{"compound": "LuCu6N8", "space_group": "Fm-3m", "method": "PBEsol", "average DOS within approximately ±0.4 eV of the Fermi level [states/eV per atom]": 0.532, "near-EF spin polarization [%]": 4.13, "GH [GPa]": 22.53, "Young's modulus E in the Hill approximation [GPa]": 64.35, "single-crystal elastic constant C11 [GPa]": 167.5, "single-crystal elastic constant C12 [GPa]": 140.2}